ZnIn3Sn [P2_1/c, monoclinic] by r2SCAN => average Zn Bader charge -0.13 e, average In Bader charge 0.11 e, average Sn Bader charge -0.18 e
TiFeRh2 [P4/mmm, tetragonal] by r2SCAN => average Ti Bader charge 1.51 e, average Fe Bader charge 0.44 e, average Rh Bader charge -0.98 e